| compound | symmetry | theory | result |
|---|---|---|---|
| Zr6In2N | Fm-3m | DFT-r2SCAN | unit cell volume 730.4 Å³; number of formula units Z 4; volume per atom 20.29 Å³ |
| B20 NiSi | - | DFT (LDA) | unit cell volume 86.83 Å³; number of atoms in the cell 8 |
| ZnMgO2 | P3m1, trigonal | DFT-PBEsol | unit cell volume 47.31 Å³; number of formula units Z 1 |
| SnSe3 | P21/m | r2SCAN+rVV10 | unit cell volume 218.0 Å³; number of formula units Z 2; volume per atom 27.25 Å³ |
| Sr2HfZrO6 | P4/mbm | DFT-PBEsol | unit cell volume (20 atoms) 272.0 Å³ |
| Sc2ZnIn | Fm-3m | PET-OMat-S (machine-learned potential) | unit cell volume 332.8 Å³; number of atoms in the cell 16 |
| TaAlBa2O6 | Fm-3m, cubic | MACE-MPA-0+D3(BJ) (machine-learned potential) | unit cell volume 511.5 Å³; number of atoms in the cell 40 |
| ScLa3O6 | Ia-3, cubic | DFT-r2SCAN | unit cell volume (Z = 8) 1330 Å³ |
| AgPSe | Pnma, orthorhombic | DFT-r2SCAN | unit cell volume (12 atoms) 272.6 Å³ |
| BiAgO2 | P4mm, tetragonal | PBE+D3(BJ) | unit cell volume (4 atoms) 60.81 Å³; volume per atom 15.20 Å³ |
| GaSc3Se4Te2 | C2, monoclinic | DFT-r2SCAN | unit cell volume 536.5 Å³; number of formula units Z 2; volume per atom 26.82 Å³ |
| Tm2S3 | Ia-3, cubic | DFT-r2SCAN | unit cell volume (80 atoms) 1947 Å³ |